Calculated properties

MnPd$_{6}$W (space group P4/mmm, No. 123)
functional: r2SCAN meta-GGA
states at the Fermi level per eV per atom of its element (W 5d): 1.21
states at the Fermi level per eV per atom of its element (Mn 3d): 0.037
states at the Fermi level per eV per atom of its element (Pd 4d): 0.13

O$_{9}$P$_{3}$Sc (space group Cc, No. 9), free carriers (electrons)
functional: HSE06+SOC
remark: The electrons are so heavy that they may hop rather than move in bands, which the calculation assumes
highest power factor over relaxation time (300 K): 5.5 ×10¹⁰ W/(m K² s)
highest power factor over relaxation time (600 K): 5.5 ×10¹⁰ W/(m K² s)
highest power factor over relaxation time (900 K): 4.8 ×10¹⁰ W/(m K² s)

C15H24N2O4 (space group P1)
functional: r2SCAN+rVV10
hole mass (at 3° from [110]): 3.7 m_e
hole mass (at 6° from [1−10]): 6.3 m_e

Cr$_{2}$Ir$_{5}$V (space group Immm, No. 71)
functional: r2SCAN meta-GGA
elastic constant (C44): 241 GPa
elastic constant (C55): 240 GPa
elastic constant (C66): 132 GPa

Ag$_{5}$AmBa$_{2}$S$_{6}$ (space group C2/m, No. 12)
functional: r2SCAN meta-GGA
sizes of spin moments (with spin-orbit coupling, Am): 5.68 μB
net spin moment (with spin-orbit coupling): 5.84 μB per formula unit

Au$_{3}$Ge$_{4}$La$_{2}$Mn (space group P$\bar{4}$m2, No. 115)
functional: r2SCAN meta-GGA
field gradient Vzz (La): 4.69 ×10²¹ V/m²
field gradient's asymmetry (La): 0.29
quadrupole coupling size (La): 23.4 MHz
highest NQR line (La): 4.96 MHz
field gradient Vzz (Mn): -1.84 ×10²¹ V/m²
field gradient's asymmetry (Mn): 0.00

AlBaInSe$_{2}$Te$_{2}$ (space group Ama2, No. 40)
functional: r2SCAN meta-GGA
hole mass (harmonic mean over directions): 0.742 m_e
highest zone-centre vibration of the computed cell: 348.6 cm⁻¹
energy of mixing from BaAl2Se2Te2 and BaIn2Se2Te2 in the Cccm structure: 5.019 meV/atom

Nb$_{2}$Sr (space group I4/mmm, No. 139)
functional: r2SCAN meta-GGA
density: 5.06 g/cm³
energy above competing phases: 331 meV/atom
cohesive energy: 4.56 eV/atom